Computed values

- BaCuGe (P63/mmc): PBEsol unit cell volume 150.0 Å³, number of formula units Z 2
- orthorhombic PtAu (Cmmm): EAM (force field) unit cell volume 65.25 Å³, number of atoms in the cell 4
- trigonal MgAl2GeO6 (P-3m1): rev-vdW-DF2 unit cell volume (10 atoms) 106.7 Å³
- tetragonal WCoAs (P4/nmm): PET-OMat-S (machine-learned potential) unit cell volume (Z = 2) 82.35 Å³
- orthorhombic TaW2O8 (Cmmm): CHGNet 0.3.0 (machine-learned potential) unit cell volume 267.9 Å³, number of formula units Z 2, volume per atom 12.18 Å³
- tetragonal Ba2SrSc2S6 (I4mm): PET-MAD-S 1.6 (machine-learned potential) unit cell volume 599.5 Å³, number of formula units Z 2
- tetragonal PdAu2In (P4/mmm): r²SCAN+rVV10 unit cell volume 69.16 Å³, number of formula units Z 1
- cubic FeIrPd2 (Fm-3m): MACE-MPA-0 (machine-learned potential) unit cell volume 240.0 Å³, number of formula units Z 4, volume per atom 15.00 Å³
- rhombohedral LiScTeSe (R3m): PBEsol unit cell volume (hexagonal axes) 338.8 Å³, number of atoms in the cell 12, volume per atom 28.23 Å³
- rhombohedral BaSnF6 (R-3m): HSE06 unit cell volume (hexagonal axes, Z = 3) 370.6 Å³, volume per atom 15.44 Å³
- trigonal ordered Cd0.5Zn0.5Se (P3m1): PET-OMAD-S (machine-learned potential) unit cell volume 100.8 Å³, number of atoms in the cell 4
- Cu11As (P4/mmm): r2SCAN unit cell volume (Z = 1) 142.4 Å³, volume per atom 11.87 Å³